crystal & space group & case & theory & orientationally averaged κ_ph at room temperature from the BTE with HSE06 force constants and an artificial mass for one element [W/mK] & lattice thermal conductivity along the most conductive direction at room temperature from the Boltzmann transport equation (HSE06, atomic mass of one element changed) [W/mK] & smallest principal value of the HSE06 BTE lattice thermal conductivity tensor at room temperature with the mass of one element artificially altered [W/mK] & lattice thermal conductivity anisotropy ratio κ_max/κ_min at room temperature (BTE, HSE06, one element's mass changed) & HSE06-BTE mean phonon thermal conductivity κ_ph at room temperature with no isotope disorder and the mass of one element substituted [W/mK] & HSE06-BTE average phonon linewidth normalized by frequency at room temperature with mass substitution on one element [%] \\
\hline
orthorhombic bismuth metasilicate & Cmc21, no. 36 & temperature: 300, mass of: Si, mass: 72.6 & Boltzmann equation in the hybrid HSE06, with Si's mass set to 72.6 & 1.74 & 2.64 & 1.09 & 2.42 & 1.74 & 4.47 \\
La2OS2 & P21/c, no. 14 & temperature: 300, mass of: S, mass: 139.0 & Boltzmann equation in the hybrid HSE06, with S's mass set to 139 & 2.29 & 2.54 & 1.90 & 1.34 & 2.30 & 1.63 \\